compound  symmetry  method  result
platinum tin sulfide PtSnS  Pca21  a calculation of effective masses (r2SCAN on HSE06's structure, without spin-orbit coupling)  mean hole mass 0.51 mₑ; density-of-states mass of the electrons 0.61 mₑ; electron mass in the lightest direction 0.20 mₑ; electron mass in the heaviest direction 0.33 mₑ; electrons' distance to the next band at their edge 0.63 eV; density-of-states mass of the holes 1.78 mₑ
barium magnesium nitride BaMg2N2  P-3m1  r2SCAN, averaged at 300 K  mean hole mass 1.00 mₑ
AlHg2PSe2  Cc  a calculation of effective masses (r2SCAN on HSE06's structure, without spin-orbit coupling)  mean hole mass 0.54 mₑ; density-of-states mass of the electrons 0.11 mₑ; electron mass in the lightest direction 0.10 mₑ; electron mass in the heaviest direction 0.12 mₑ; electrons' distance to the next band at their edge 0.96 eV; density-of-states mass of the holes 0.77 mₑ
Hf2N2S  P-3m1  r2SCAN, averaged at 300 K  mean hole mass 0.48 mₑ